Computed values

Calculations on P on C's site next to Sn on C's site in C in Fd-3m with DFT-HSE06 (remark: P_C–Sn_C(-1) may not be converged) yield an Eb (P_C× + Sn_C× + e⁻ → (P_C–Sn_C)′, positive = bound) of -0.88 eV.